r2SCAN predicts that ThRu2Zn2 in I4/mmm has a conventional cell volume (Z = 2) of 183.1 Å³ and a volume per atom of 18.31 Å³.
r2SCAN gives Pd2ZrAl in P6_3/mmc, #194 a conventional cell volume of 136.6 Å³, a number of formula units Z of 2 and a volume per atom of 17.07 Å³.